Computed values

We ran DFT (r2SCAN) on Gd2Sc2Ga2O (space group I4/mmm) and found that its N(EF) is 0.34 per eV per atom.
When CoMg2Sn (space group P6_3/mmc) (+2% uniaxial deformation along [11-20]) is calculated with DFT (r2SCAN), the volume is 18.2 A^3/atom.
When a Ga2Se4Sr(001) slab (space group Cccm) (terminated by a half-occupied layer of Sr over Se, from the bulk band edges) is calculated with hybrid DFT (HSE06), the surface IP is 4.74 eV.
We ran hybrid DFT (HSE06) on C30H24N4 (space group P-1) and found that its calculated energy gap is 1.10 eV.
When a-Ni56Si23Mo21 is calculated with DFT (r2SCAN) (remark: a learned potential made the glass; this method failed its lab check), the total thermal conductivity at 600 K is 10.3 W m⁻¹ K⁻¹.
When As3Ca2MnRh4 (space group P-4m2) is calculated with DFT (r2SCAN), the second-order elastic constant C11 is 171 GPa, the second-order elastic constant C12 is 97.7 GPa, the second-order elastic constant C13 is 110 GPa, the second-order elastic constant C33 is 191 GPa, the second-order elastic constant C44 is 49.2 GPa and the second-order elastic constant C66 is 55.2 GPa.
We ran DFT (r2SCAN) on Au3Pd4Zn (space group I4/mmm) and found that its worst-axis ρ0λ is 13.8 ×10⁻¹⁶ Ω m².
When hexagonal GePd2 (space group P-62m) is calculated with DFT (r2SCAN), the pressure derivative of the highest mode frequency is 3.1 cm-1/GPa, the γi of the highest-frequency mode is 2.19, the min. Grüneisen γ (modes ≥ 50 cm-1) is 1.5 and the bulk modulus (K) is 166 GPa.
We ran r2SCAN+rVV10 on K2CrAs2 (space group Ibam) and found that its volume is 29.5 A^3/atom.
We ran r2SCAN+U+rVV10 shifted to the HSE06 gap on Br2Ti (space group P-3m1) and found that its long-wavelength refractive index is 1.98, its high-frequency relative permittivity is 3.93, its refractive index n (λ = 589 nm) is 2.06, its optical birefringence (λ → ∞) is 0.114, its Δn(589 nm) is 0.180 and its V-number is 11.
We ran r2SCAN+rVV10 with HSE06 band edges on a cubic ZnSe(110)/monoclinic Bi2In4S9(001) heterostructure and found that its VBO (film − the substrate) is 0.51 eV.
When InMgNi (space group P2_1/m) is calculated with DFT (r2SCAN), the hyperbolic spectral bandwidth Δ(ħω) is 0.00 eV and the ⟨ε2^inter⟩ (800–2500 nm) is 28.
We ran r2SCAN with HSE06 band edges on substitutional nitrogen on the oxygen site in Ba6Nb4O18Sn (space group R-3m) (site multiplicity 18, Wyckoff letter h, frac. coords 0.16 0.84 0.69) and found that its ε(+2/0) − Ev is 1.43 eV, its Ec − ε(+2/0) is 3.33 eV, its ε(0/-1) − Ev is 1.67 eV and its Ec − ε(0/-1) is 3.09 eV.
When holes in Y4Al4O11 (space group P1) is calculated with r2SCAN+SOC, the S (600 K, doping 1e+18 cm⁻³) is 639 μV/K, the S (600 K, doping 1e+19 cm⁻³) is 441 μV/K, the S (600 K, doping 1e+20 cm⁻³) is 243 μV/K and the S (600 K, doping 1e+21 cm⁻³) is 65 μV/K.
We ran r2SCAN+U on Ba2Cu2HgO6Sr (space group P4/mmm) and found that its ΔHf is -1.92 eV atom⁻¹.
We ran LAK on HfNbS8Sn2 (space group C2/m) (remark: doubtful: it includes the strain energy of another functional's geometry) and found that its ΔHf is -0.94 eV atom⁻¹.
When Mg on Si's site next to O on C's site in 4H-SiC (space group P63mc) is calculated with hybrid DFT (HSE06) (remark: at or just beyond a band edge in HSE06), the ε(+2/+1) − Ev is -0.10 eV and the Ec − ε(+2/+1) is 3.24 eV.
We ran DFT (r2SCAN) on LuAuGe (space group P63mc) and found that its second-order elastic constant C11 is 185 GPa, its second-order elastic constant C12 is 111 GPa, its second-order elastic constant C13 is 61.3 GPa, its second-order elastic constant C33 is 147 GPa and its second-order elastic constant C44 is 61.5 GPa.
When KPb (space group I4_1/acd) is calculated with DFT (r2SCAN), the calculated energy gap is 0.71 eV.
When a C6K5N6Re(11-1) slab (space group C2/m) is calculated with r2SCAN+rVV10, the surface IP is 4.19 eV.
When Sc3Rh2Ge3 (space group Cmcm) is calculated with DFT (r2SCAN), the shear modulus is 48 GPa and the Young's modulus is 129 GPa.
We ran DFT (r2SCAN) on HfTiC (space group P3m1) and found that its volume is 14.9 A^3/atom.
When GaGeSe (space group R-3m) is calculated with r2SCAN+rVV10, the layer exfoliation energy is 15.9 meV/Å^2, the E_exfol/atom is 34 meV/atom, the ionisation energy of the monolayer is 5.15 eV, the depth of the monolayer conduction band minimum below the vacuum level is 4.14 eV and the layer thickness z_max − z_min from atomic coordinates is 7.91 Å.
We ran DFT (r2SCAN) on Ge13Sn3 (space group R3m) and found that its density ρ is 5.380 g cm⁻³, its mean nearest-neighbour (NN) spacing is 2.504 Å, its cell length a is 4.139 Å, its c is 81.15 Å and its average of the 4 shortest interatomic distances from the Sn site is 2.597 Å.
When NaAlSi3O8 (space group P-1) is calculated with DFT (r2SCAN), the isochoric specific heat capacity (298 K) is 0.778 J/(g K).
When Au6Ba2PbTl5 (space group Pm) is calculated with DFT (r2SCAN), the average of the 4 shortest interatomic distances from the Pb site is 2.920 Å.
When AlCuGeS4 (space group I-4) is calculated with DFT (r2SCAN), the shear modulus is 33.6 GPa, the Young's modulus is 83.1 GPa, the Poisson's ratio (μ) is 0.24, the density ρ is 3.44 g cm⁻³, the bulk modulus −V(∂P/∂V) is 52.8 GPa and the universal anisotropy index (5G_V/GR + KV/KR − 6) is 0.77. As measured, AlCuGeS4 (tetragonal) has a density of 3.35 g/cm³ (directly measured).
We ran Stillinger-Weber (force field) on ordered Cd0.625Hg0.375S (space group P3m1) ((0001) plane strained biaxially by -2%) (remark: without LO-TO splitting) and found that its top zone-centre optical mode is 388 cm-1.
When ordered In0.5Al0.5P0.25Sb0.75 (space group R3m) is calculated with MACE-MPA-0 (machine-learned potential), the volume is 30.0 A^3/atom.
We ran HSE06+SOC on hole-type charge carriers in InS (space group I4/mmm) and found that its maximum S²σ/τ at 600 K for abs(S) ≥ 100 μV/K is 27 ×10¹⁰ W/(m K² s).
When CuRu6Ta5 (space group Immm) is calculated with DFT (r2SCAN), the second-order elastic constant C11 is 396 GPa, the second-order elastic constant C12 is 228 GPa, the second-order elastic constant C13 is 167 GPa, the second-order elastic constant C22 is 340 GPa, the second-order elastic constant C23 is 231 GPa and the second-order elastic constant C33 is 400 GPa.
We ran PET-OMat-S (machine-learned potential) on In3MgPd2 (space group P6/mmm) and found that its minimum optical phonon frequency ω_min at the Γ point (imaginary modes negative) is -66.83 cm-1.